- Y5Au4In in P4/mmm: r²SCAN (remark: metallic, and in good metals electrons carry most of the heat) B/G 2.60, P-wave velocity VP 3.70 km s⁻¹, shear sound velocity 1.87 km s⁻¹, average speed of sound 2.09 km s⁻¹, Debye characteristic temperature 217 K, theoretical minimum κL 0.50 W m-1 K-1
- CaGeO3 in P-1: r²SCAN B/G 2.06, P-wave velocity VP 5.55 km s⁻¹, shear sound velocity 3.01 km s⁻¹, average speed of sound 3.36 km s⁻¹, Debye characteristic temperature 421 K, theoretical minimum κL 1.1 W m-1 K-1 [lab value: longitudinal speed of sound = 6.01 km/s (wollastonite), transverse speed of sound = 3.31 km/s (wollastonite)]
- CuPd2PtO6 in Cmmm: r²SCAN (remark: metallic, and in good metals electrons carry most of the heat) B/G 4.04, P-wave velocity VP 5.59 km s⁻¹, shear sound velocity 2.41 km s⁻¹, average speed of sound 2.72 km s⁻¹, Debye characteristic temperature 365 K, theoretical minimum κL 1.2 W m-1 K-1
- La9In3O2 in P-3m1: r²SCAN (remark: metallic, and in good metals electrons carry most of the heat) B/G 1.86, P-wave velocity VP 3.61 km s⁻¹, shear sound velocity 2.02 km s⁻¹, average speed of sound 2.25 km s⁻¹, Debye characteristic temperature 219 K, theoretical minimum κL 0.45 W m-1 K-1
- CoPtSbO6 in P42nm: r2SCAN+U B/G 2.26, P-wave velocity VP 6.75 km s⁻¹, shear sound velocity 3.56 km s⁻¹, average speed of sound 3.98 km s⁻¹, Debye characteristic temperature 536 K, theoretical minimum κL 1.6 W m-1 K-1
- TiSbTe4 in C2/m: r2SCAN+rVV10 (remark: metallic, and in good metals electrons carry most of the heat) B/G 2.25, P-wave velocity VP 2.85 km s⁻¹, shear sound velocity 1.50 km s⁻¹, average speed of sound 1.68 km s⁻¹, Debye characteristic temperature 161 K, theoretical minimum κL 0.34 W m-1 K-1
- NbNi2S3 in P21/m: r2SCAN+rVV10 (remark: metallic, and in good metals electrons carry most of the heat) B/G 1.85, P-wave velocity VP 4.13 km s⁻¹, shear sound velocity 2.31 km s⁻¹, average speed of sound 2.58 km s⁻¹, Debye characteristic temperature 298 K, theoretical minimum κL 0.74 W m-1 K-1
- Hf2Zn2Al in Cmmm: r²SCAN (remark: metallic, and in good metals electrons carry most of the heat) B/G 1.60, P-wave velocity VP 4.74 km s⁻¹, shear sound velocity 2.77 km s⁻¹, average speed of sound 3.07 km s⁻¹, Debye characteristic temperature 354 K, theoretical minimum κL 0.86 W m-1 K-1
- BaGa2 in Imma: r²SCAN (remark: metallic, and in good metals electrons carry most of the heat) B/G 1.32, P-wave velocity VP 3.59 km s⁻¹, shear sound velocity 2.21 km s⁻¹, average speed of sound 2.43 km s⁻¹, Debye characteristic temperature 245 K, theoretical minimum κL 0.51 W m-1 K-1
- La2MgPd4Al3 in P-4m2: r²SCAN (remark: metallic, and in good metals electrons carry most of the heat) B/G 5.99, P-wave velocity VP 4.15 km s⁻¹, shear sound velocity 1.53 km s⁻¹, average speed of sound 1.74 km s⁻¹, Debye characteristic temperature 190 K, theoretical minimum κL 0.54 W m-1 K-1
- NiGeTe in Pmn21: r²SCAN (remark: metallic, and in good metals electrons carry most of the heat) B/G 1.88, P-wave velocity VP 4.69 km s⁻¹, shear sound velocity 2.61 km s⁻¹, average speed of sound 2.91 km s⁻¹, Debye characteristic temperature 324 K, theoretical minimum κL 0.77 W m-1 K-1
- C8H10N2O3 in Cc: r2SCAN+rVV10 B/G 2.47, P-wave velocity VP 3.58 km s⁻¹, shear sound velocity 1.84 km s⁻¹, average speed of sound 2.06 km s⁻¹, Debye characteristic temperature 293 K, theoretical minimum κL 0.93 W m-1 K-1
- La2Ni4AuSi3 in P-4m2: r²SCAN (remark: metallic, and in good metals electrons carry most of the heat) B/G 3.57, P-wave velocity VP 4.75 km s⁻¹, shear sound velocity 2.15 km s⁻¹, average speed of sound 2.42 km s⁻¹, Debye characteristic temperature 282 K, theoretical minimum κL 0.77 W m-1 K-1
- Mg4Pt2InAl in P-6m2: r²SCAN (remark: metallic, and in good metals electrons carry most of the heat) B/G 2.14, P-wave velocity VP 4.67 km s⁻¹, shear sound velocity 2.51 km s⁻¹, average speed of sound 2.80 km s⁻¹, Debye characteristic temperature 314 K, theoretical minimum κL 0.76 W m-1 K-1
- Pd2CuAl in P4/mmm: r²SCAN (remark: metallic, and in good metals electrons carry most of the heat) B/G 2.40, P-wave velocity VP 5.44 km s⁻¹, shear sound velocity 2.81 km s⁻¹, average speed of sound 3.15 km s⁻¹, Debye characteristic temperature 393 K, theoretical minimum κL 1.1 W m-1 K-1
- BaTiO3 in P-3m1: r²SCAN B/G 1.89, P-wave velocity VP 6.59 km s⁻¹, shear sound velocity 3.67 km s⁻¹, average speed of sound 4.09 km s⁻¹, Debye characteristic temperature 514 K, theoretical minimum κL 1.4 W m-1 K-1 [lab value: BaTiO3 (P4mm): longitudinal speed of sound = 5.5 km/s, transverse speed of sound = 2.9 km/s]
- BaYMn2O5 in P4/mmm: r2SCAN+U (remark: metallic, and in good metals electrons carry most of the heat) B/G 1.82, P-wave velocity VP 6.36 km s⁻¹, shear sound velocity 3.58 km s⁻¹, average speed of sound 3.98 km s⁻¹, Debye characteristic temperature 503 K, theoretical minimum κL 1.4 W m-1 K-1
- Hf3IrAl3Ge2 in P-62m: r²SCAN (remark: metallic, and in good metals electrons carry most of the heat) B/G 2.49, P-wave velocity VP 4.56 km s⁻¹, shear sound velocity 2.33 km s⁻¹, average speed of sound 2.61 km s⁻¹, Debye characteristic temperature 302 K, theoretical minimum κL 0.78 W m-1 K-1
- Zr2TiNi4P4 in Pm: r²SCAN (remark: metallic, and in good metals electrons carry most of the heat) B/G 1.84, P-wave velocity VP 6.77 km s⁻¹, shear sound velocity 3.80 km s⁻¹, average speed of sound 4.23 km s⁻¹, Debye characteristic temperature 520 K, theoretical minimum κL 1.4 W m-1 K-1
- BaLa2Mn2O7 in I4/mmm: r2SCAN+U (remark: metallic, and in good metals electrons carry most of the heat) B/G 2.03, P-wave velocity VP 6.23 km s⁻¹, shear sound velocity 3.40 km s⁻¹, average speed of sound 3.79 km s⁻¹, Debye characteristic temperature 475 K, theoretical minimum κL 1.3 W m-1 K-1
- Cs2KCuF6 in Fm-3m: r²SCAN B/G 2.01, P-wave velocity VP 3.90 km s⁻¹, shear sound velocity 2.13 km s⁻¹, average speed of sound 2.38 km s⁻¹, Debye characteristic temperature 271 K, theoretical minimum κL 0.66 W m-1 K-1
- Mo2Pt9Zn in P4/mmm: r²SCAN (remark: metallic, and in good metals electrons carry most of the heat) B/G 2.63, P-wave velocity VP 4.60 km s⁻¹, shear sound velocity 2.31 km s⁻¹, average speed of sound 2.59 km s⁻¹, Debye characteristic temperature 312 K, theoretical minimum κL 0.84 W m-1 K-1
- Co2(AsO4)Cl in P21/m: r2SCAN+U B/G 2.52, P-wave velocity VP 5.55 km s⁻¹, shear sound velocity 2.83 km s⁻¹, average speed of sound 3.17 km s⁻¹, Debye characteristic temperature 391 K, theoretical minimum κL 1.1 W m-1 K-1
- Ca3Cu2O5 in Immm: r²SCAN B/G 1.80, P-wave velocity VP 7.07 km s⁻¹, shear sound velocity 3.99 km s⁻¹, average speed of sound 4.44 km s⁻¹, Debye characteristic temperature 576 K, theoretical minimum κL 1.6 W m-1 K-1
- Y3CuSiSe7 in P63: r²SCAN B/G 2.05, P-wave velocity VP 4.25 km s⁻¹, shear sound velocity 2.31 km s⁻¹, average speed of sound 2.58 km s⁻¹, Debye characteristic temperature 269 K, theoretical minimum κL 0.61 W m-1 K-1
- Ba2NiSn3 in Fmmm: r²SCAN (remark: metallic, and in good metals electrons carry most of the heat) B/G 1.73, P-wave velocity VP 3.58 km s⁻¹, shear sound velocity 2.05 km s⁻¹, average speed of sound 2.28 km s⁻¹, Debye characteristic temperature 213 K, theoretical minimum κL 0.42 W m-1 K-1
- IrCuZn2 in P4/mmm: r²SCAN (remark: metallic, and in good metals electrons carry most of the heat) B/G 2.47, P-wave velocity VP 4.79 km s⁻¹, shear sound velocity 2.46 km s⁻¹, average speed of sound 2.75 km s⁻¹, Debye characteristic temperature 348 K, theoretical minimum κL 0.98 W m-1 K-1
- spinel Co3Se4 in Fd-3m: r²SCAN B/G 1.81, P-wave velocity VP 4.86 km s⁻¹, shear sound velocity 2.74 km s⁻¹, average speed of sound 3.05 km s⁻¹, Debye characteristic temperature 348 K, theoretical minimum κL 0.85 W m-1 K-1
- Co2VGa in Fm-3m: r²SCAN (remark: metallic, and in good metals electrons carry most of the heat) B/G 1.96, P-wave velocity VP 6.48 km s⁻¹, shear sound velocity 3.57 km s⁻¹, average speed of sound 3.97 km s⁻¹, Debye characteristic temperature 522 K, theoretical minimum κL 1.5 W m-1 K-1
- Y10Si17 in Imm2: r²SCAN (remark: metallic, and in good metals electrons carry most of the heat) B/G 1.35, P-wave velocity VP 6.48 km s⁻¹, shear sound velocity 3.96 km s⁻¹, average speed of sound 4.37 km s⁻¹, Debye characteristic temperature 480 K, theoretical minimum κL 1.1 W m-1 K-1
- Al2VF9 in P-3m1: r2SCAN+U B/G 1.89, P-wave velocity VP 8.48 km s⁻¹, shear sound velocity 4.72 km s⁻¹, average speed of sound 5.26 km s⁻¹, Debye characteristic temperature 674 K, theoretical minimum κL 1.8 W m-1 K-1
- BiCu6O8 in Fm-3m: r²SCAN B/G 3.25, P-wave velocity VP 5.75 km s⁻¹, shear sound velocity 2.69 km s⁻¹, average speed of sound 3.02 km s⁻¹, Debye characteristic temperature 379 K, theoretical minimum κL 1.1 W m-1 K-1